DFT results

double perovskite YbNaCs2Cl6, biaxial ε_∥ = -1.2%, (001) plane; HSE06 hybrid DFT (remark: doubtful); hole mass (harmonic mean over directions) 1.751 m_e
Ni3Fe7 [C2/m], uniaxial strain ε = +2% along [001]; PBEsol+DMFT; largest lasting moment of a d shell in the paramagnet 1.665 μB; largest instantaneous moment of a d shell 2.313 μB; mass enhancement of the quasiparticles 3.653